Simulation summary

tetragonal Co2HfGa (P4/mmm) by DFT (r2SCAN) → EFG Vzz (Co) -3.38 ×10²¹ V/m², ηQ(Co) 0.20, magnitude of e²qQ/h at the Co site 34.3 MHz, position of the highest-frequency peak in the cobalt NQR spectrum 7.32 MHz, EFG Vzz (Hf) -1.10 ×10²¹ V/m², ηQ(Hf) 0.00
rhombohedral CsCuCo2Cl8 (R-3) by r2SCAN+U+rVV10 → EFG Vzz (Cs) 6.67 ×10²¹ V/m², ηQ(Cs) 0.00, magnitude of e²qQ/h at the Cs site 0.554 MHz, position of the highest-frequency peak in the cesium NQR spectrum 0.119 MHz, EFG Vzz (Cu) -0.41 ×10²¹ V/m², ηQ(Cu) 0.00
Sr3Mg2Au3Sn (Amm2) by DFT (r2SCAN) → EFG Vzz (Mg) 0.75 ×10²¹ V/m², ηQ(Mg) 0.20, magnitude of e²qQ/h at the Mg site 3.60 MHz, position of the highest-frequency peak in the magnesium NQR spectrum 1.07 MHz, EFG Vzz (Sn) -8.55 ×10²¹ V/m², ηQ(Sn) 0.85
monoclinic K4V2O5S2 (C2/m) by DFT (r2SCAN) → EFG Vzz (V) -3.42 ×10²¹ V/m², ηQ(V) 0.39, magnitude of e²qQ/h at the V site 4.31 MHz, position of the highest-frequency peak in the vanadium NQR spectrum 0.908 MHz, EFG Vzz (S) -4.50 ×10²¹ V/m², ηQ(S) 0.78
CsTlNpF6 (P312) by r2SCAN+U → EFG Vzz (Cs) 3.45 ×10²¹ V/m², ηQ(Cs) 0.00, magnitude of e²qQ/h at the Cs site 0.286 MHz, position of the highest-frequency peak in the cesium NQR spectrum 0.061 MHz, EFG Vzz (Tl) 7.51 ×10²¹ V/m², ηQ(Tl) 0.00
monoclinic C7H7N3O (P2_1/c) by r2SCAN+rVV10 → EFG Vzz (O) 16.1 ×10²¹ V/m², ηQ(O) 0.90, magnitude of e²qQ/h at the O site 9.97 MHz, position of the highest-frequency peak in the oxygen NQR spectrum 2.68 MHz
tetragonal HfVGa (I4/mmm) by DFT (r2SCAN) → EFG Vzz (Hf) -7.85 ×10²¹ V/m², ηQ(Hf) 0.19, magnitude of e²qQ/h at the Hf site 640 MHz, position of the highest-frequency peak in the hafnium NQR spectrum 137 MHz, EFG Vzz (V) 3.41 ×10²¹ V/m², ηQ(V) 0.21
HfTaCr (Imma) by DFT (r2SCAN) → EFG Vzz (Hf) -6.99 ×10²¹ V/m², ηQ(Hf) 0.82, magnitude of e²qQ/h at the Hf site 569 MHz, position of the highest-frequency peak in the hafnium NQR spectrum 113 MHz, EFG Vzz (Ta) -7.98 ×10²¹ V/m², ηQ(Ta) 0.97
tetragonal Fe2PtGe (P4/mmm) by DFT (r2SCAN) → EFG Vzz (Fe) -5.24 ×10²¹ V/m², ηQ(Fe) 0.70, EFG Vzz (Ge) 0.05 ×10²¹ V/m², ηQ(Ge) 0.00
cubic Sr2InVO6 (Fm-3m) by DFT (r2SCAN) → EFG Vzz (Sr) 0.00 ×10²¹ V/m², EFG Vzz (In) 0.00 ×10²¹ V/m², EFG Vzz (V) 0.00 ×10²¹ V/m², EFG Vzz (O) 4.97 ×10²¹ V/m², ηQ(O) 0.00, magnitude of e²qQ/h at the O site 3.08 MHz
trigonal LiInUBr6 (P-31c) by r2SCAN+U → EFG Vzz (Li) -0.007 ×10²¹ V/m², ηQ(Li) 0.00, magnitude of e²qQ/h at the Li site 0.0066 MHz, position of the highest-frequency peak in the lithium NQR spectrum 0.0033 MHz, EFG Vzz (In) -0.95 ×10²¹ V/m², ηQ(In) 0.00
KGdBeF6 (P21/m) by DFT (r2SCAN) → EFG Vzz (K) 0.75 ×10²¹ V/m², ηQ(K) 0.78, magnitude of e²qQ/h at the K site 1.10 MHz, position of the highest-frequency peak in the potassium NQR spectrum 0.602 MHz, EFG Vzz (Gd) 9.15 ×10²¹ V/m², ηQ(Gd) 0.63
CsRb2LaI6 (R3) by r2SCAN+rVV10 → EFG Vzz (Cs) 4.03 ×10²¹ V/m², ηQ(Cs) 0.00, magnitude of e²qQ/h at the Cs site 0.334 MHz, position of the highest-frequency peak in the cesium NQR spectrum 0.072 MHz, EFG Vzz (La) -0.78 ×10²¹ V/m², ηQ(La) 0.00
orthorhombic CdMnCrS4 (Imma) by DFT (r2SCAN) → EFG Vzz (Cd) 2.10 ×10²¹ V/m², ηQ(Cd) 0.12, EFG Vzz (Mn) -1.29 ×10²¹ V/m², ηQ(Mn) 0.21, magnitude of e²qQ/h at the Mn site 10.3 MHz, position of the highest-frequency peak in the manganese NQR spectrum 3.05 MHz
monoclinic RbTl2NbBr8 (P2/m) by r2SCAN+rVV10 → EFG Vzz (Rb) -3.21 ×10²¹ V/m², ηQ(Rb) 0.31, magnitude of e²qQ/h at the Rb site 10.4 MHz, position of the highest-frequency peak in the rubidium NQR spectrum 5.27 MHz, EFG Vzz (Tl) 14.1 ×10²¹ V/m², ηQ(Tl) 0.81
Cr5FeIr6 (Immm) by DFT (r2SCAN) → EFG Vzz (Fe) -1.10 ×10²¹ V/m², ηQ(Fe) 0.72
tetragonal Rh2CuSi (P4/mmm) by DFT (r2SCAN) → EFG Vzz (Rh) 0.18 ×10²¹ V/m², ηQ(Rh) 0.00, EFG Vzz (Cu) 2.37 ×10²¹ V/m², ηQ(Cu) 0.00, magnitude of e²qQ/h at the Cu site 12.6 MHz, position of the highest-frequency peak in the copper NQR spectrum 6.29 MHz
Ba2Ag2TeSe2 (C2/m) by r2SCAN+rVV10 → EFG Vzz (Te) 32.7 ×10²¹ V/m², ηQ(Te) 0.40, EFG Vzz (Se) 13.9 ×10²¹ V/m², ηQ(Se) 0.98
rhombohedral LaGaF (R-3m) by DFT (r2SCAN) → EFG Vzz (La) -2.55 ×10²¹ V/m², ηQ(La) 0.00, magnitude of e²qQ/h at the La site 12.7 MHz, position of the highest-frequency peak in the lanthanum NQR spectrum 2.72 MHz, EFG Vzz (Ga) -2.10 ×10²¹ V/m², ηQ(Ga) 0.00
monoclinic gold(III) phosphate (AuPO4) (C2/c) by DFT (r2SCAN) → EFG Vzz (P) 0.64 ×10²¹ V/m², ηQ(P) 0.92
trigonal LaAl2Ge2 (P-3m1) by DFT (r2SCAN) → EFG Vzz (La) -0.71 ×10²¹ V/m², ηQ(La) 0.00, magnitude of e²qQ/h at the La site 3.52 MHz, position of the highest-frequency peak in the lanthanum NQR spectrum 0.754 MHz, EFG Vzz (Al) -0.42 ×10²¹ V/m², ηQ(Al) 0.00
cubic Ca3Ir4Ge4 (I-43m) by DFT (r2SCAN) → EFG Vzz (Ca) -6.47 ×10²¹ V/m², ηQ(Ca) 0.00, magnitude of e²qQ/h at the Ca site 6.38 MHz, position of the highest-frequency peak in the calcium NQR spectrum 1.37 MHz, EFG Vzz (Ge) -13.7 ×10²¹ V/m², ηQ(Ge) 0.00
orthorhombic BaCrSe3 (C222_1) by r2SCAN+rVV10 → EFG Vzz (Ba) -8.28 ×10²¹ V/m², ηQ(Ba) 0.53, magnitude of e²qQ/h at the Ba site 47.3 MHz, position of the highest-frequency peak in the barium NQR spectrum 24.7 MHz, EFG Vzz (Cr) 2.17 ×10²¹ V/m², ηQ(Cr) 0.56
orthorhombic La2Mg4FePt (Amm2) by DFT (r2SCAN) → EFG Vzz (Fe) 8.65 ×10²¹ V/m², ηQ(Fe) 0.55
Ba6Pb2NF (Fm-3m) by r2SCAN+rVV10 → EFG Vzz (Ba) -7.35 ×10²¹ V/m², ηQ(Ba) 0.00, magnitude of e²qQ/h at the Ba site 41.9 MHz, position of the highest-frequency peak in the barium NQR spectrum 21.0 MHz, EFG Vzz (Pb) 0.00 ×10²¹ V/m², EFG Vzz (N) 0.00 ×10²¹ V/m²
LaHfZn2 (P4/mmm) by DFT (r2SCAN) → EFG Vzz (La) -17.2 ×10²¹ V/m², ηQ(La) 0.00, magnitude of e²qQ/h at the La site 85.7 MHz, position of the highest-frequency peak in the lanthanum NQR spectrum 18.4 MHz, EFG Vzz (Hf) 19.0 ×10²¹ V/m², ηQ(Hf) 0.00
monoclinic Ti4Pd2Pt3 (C2/m) by DFT (r2SCAN) → EFG Vzz (Pd) 9.99 ×10²¹ V/m², ηQ(Pd) 0.20, magnitude of e²qQ/h at the Pd site 159 MHz, position of the highest-frequency peak in the palladium NQR spectrum 47.5 MHz
tetragonal NiPt9Ga2 (P4/mmm) by DFT (r2SCAN) → EFG Vzz (Ni) -5.91 ×10²¹ V/m², ηQ(Ni) 0.76, magnitude of e²qQ/h at the Ni site 23.2 MHz, position of the highest-frequency peak in the nickel NQR spectrum 12.6 MHz, EFG Vzz (Ga) 0.21 ×10²¹ V/m², ηQ(Ga) 0.65
Ba2NiZn3Ge4 (P-4m2) by DFT (r2SCAN) → EFG Vzz (Ba) -2.27 ×10²¹ V/m², ηQ(Ba) 0.19, magnitude of e²qQ/h at the Ba site 13.0 MHz, position of the highest-frequency peak in the barium NQR spectrum 6.53 MHz, EFG Vzz (Ni) -0.03 ×10²¹ V/m²
rhombohedral Ni2CoTeO6 (R3) by r2SCAN+U → EFG Vzz (Co) 9.27 ×10²¹ V/m², ηQ(Co) 0.00, magnitude of e²qQ/h at the Co site 94.2 MHz, position of the highest-frequency peak in the cobalt NQR spectrum 20.2 MHz, EFG Vzz (Te) 1.08 ×10²¹ V/m², ηQ(Te) 0.00
rhombohedral Ba4Ir3NbO12 (R-3m) by DFT (r2SCAN) → EFG Vzz (Nb) 2.64 ×10²¹ V/m², ηQ(Nb) 0.00, magnitude of e²qQ/h at the Nb site 20.4 MHz, position of the highest-frequency peak in the niobium NQR spectrum 3.40 MHz
monoclinic Hf2TiN2 (C2/m) by DFT (r2SCAN) → EFG Vzz (Ti) -5.50 ×10²¹ V/m², ηQ(Ti) 0.28, magnitude of e²qQ/h at the Ti site 32.8 MHz, position of the highest-frequency peak in the titanium NQR spectrum 6.98 MHz